Simulation summary

crystal & space group & theory & remark & result \\
\hline
Fe$_{71}$B$_{21}$Si$_8$ metallic glass & - & r²SCAN & a learned potential made the glass & S$_{vib}$(300 K) 2.86 k_B per atom; zero-point energy 51.6 meV per atom \\
amorphous As21Si15Te64 & - & r²SCAN+rVV10 & a learned potential made the glass & S$_{vib}$(300 K) 5.35 k_B per atom; zero-point energy 25.3 meV per atom \\
Ca18Mg5PtO24 & P-1 & r²SCAN, harmonic, at constant volume & - & C$_V$(298 K) from r2SCAN harmonic phonons 989 J/(mol K) \\
OsYGeSi & P2$_1$/m & r²SCAN & - & energy above hull (E$_{hull}$) 0.0 meV per atom; cohesive energy 5.97 eV/atom; Fermi-level density of states 0.31 per eV per atom; band value of the electronic specific heat coefficient 2.92 mJ/(mol K²); theoretical density 8.51 g/cc; ΔE$_f$ with SOC -0.760 eV/atom \\